Computed values

1. Na10CaIn8TiS20 (P2): HSE06 volume of the unit cell 838.8 Å³, number of formula units Z 1